Calculated properties

1. Al(111) [Fm-3m]/ZnPtF6(01-12) [R-3] interface: r2SCAN+rVV10 minimum interfacial distance 1.85 Å, interface dipole potential -2.42 eV
2. wurtzite zinc sulfide, under uniaxial strain of -0.8% in the [11-20] direction: HSE06 computed smallest valence-to-conduction band gap at the same k-point 3.284 eV; vs experiment: unstrained ZnS (2H, P63mc): band gap = 3.91 eV (2 K, gap at Gamma)